We ran hybrid DFT (HSE06) on the (1 3 0) facet of lithium ozonide (LiO3) [#44] (terminated by O over LiO, from the bulk band edges) and found that its surface electron affinity is 4.88 eV.

We ran hybrid DFT (HSE06) on the (001) surface of UV3O10 [P-1] (ending in O over O, from the bulk band edges) and found that its surface electron affinity is 6.55 eV.

We ran DFT (r2SCAN) on the (100) surface of Ag2Cr2O7 [P-1] (ending in O over O and O, from the bulk band edges) and found that its surface electron affinity is 5.62 eV.

When the (100) surface of Sr6Sc2Al4O15 [C2] (ending in Sr over O, from the bulk band edges) is calculated with DFT (r2SCAN), the surface electron affinity is -2.07 eV.

We ran hybrid DFT (HSE06) on the (10-10) surface of BiRuSbO6 [P-31c] (ending in Sb (out of RuSb) over half a plane of O, half a plane of O, Ru (out of RuSb) and Bi2O4, from the bulk band edges) and found that its surface electron affinity is 4.54 eV.

We ran hybrid DFT (HSE06) on the (1 1 0) facet of Sr2NiTeO6 [#225] (terminated by 2 O over Sr2NiTeO2, from the bulk band edges) and found that its surface electron affinity is 3.77 eV.

When the (011) surface of MgFe2O4 [Imma] (ending in half a plane of Mg over Fe, from the bulk band edges) is calculated with hybrid DFT (HSE06), the surface electron affinity is 2.19 eV.

When the (0 0 1) facet of strontium calcium oxide (Sr4CaO5) [#87] (5.1 Å thick film) is calculated with N12-SX, the surface electron affinity is 1.01 eV.

We ran hybrid DFT (HSE06) on the (101) surface of chalcopyrite CuGaTe2 [I-42d] (ending in Te over Ga, from the bulk band edges) and found that its surface electron affinity is 3.77 eV.

When the (1 1 0) facet of stetindite (cerium(IV) orthosilicate) (9.9 Å thick film) is calculated with DFT (r2SCAN), the surface electron affinity is 5.90 eV.

When the (3 1 1) facet of cubic spinel zinc aluminum sulfide (terminated by a half-occupied layer of Al over 3 S, from the bulk band edges) is calculated with hybrid DFT (HSE06), the surface electron affinity is 3.79 eV.

We ran hybrid DFT (HSE06) on the (1 0 0) facet of Si2Se3S [#8] (terminated by Se over S, from the bulk band edges) and found that its surface electron affinity is 3.61 eV.